GAM run on tetragonal La2TiZnAs2O2 (P-4m2) finished: unit cell volume = 159.1 Å³, number of formula units Z = 1, volume per atom = 19.89 Å³